Computed values

Crystal & Space group & Functional & Result \\
\hline
Co3Pt2Ni3 & R-3m, rhombohedral & MACE-MPA-0 (machine-learned potential) & cell volume V (hexagonal axes, Z = 3) 299.5 Å³ \\
Mn2NbV3O12 & Pm, monoclinic & r2SCAN+U & cell volume V 209.7 Å³; number of atoms in the cell 18 \\
La7FeBr12 & R-3, rhombohedral & r2SCAN+rVV10 & cell volume V (hexagonal axes, 60 atoms) 2054 Å³ \\
C6H8O6 & P21 & r2SCAN+rVV10 & cell volume V 312.8 Å³; number of atoms in the cell 40 \\
CoZn & P4/mmm, tetragonal & r²SCAN & cell volume V (Z = 1) 24.14 Å³ \\
bulk Janus 3R-MoSSe & - & LDA & cell volume V (hexagonal axes, Z = 3) 162.0 Å³ \\
Ba2PtO4 & Pbam, orthorhombic & SevenNet-l3i5 (machine-learned potential) & cell volume V (Z = 2) 241.7 Å³ \\
Zr6AgGa & Pm-3, cubic & GGA-PBEsol & cell volume V (Z = 1) 161.8 Å³ \\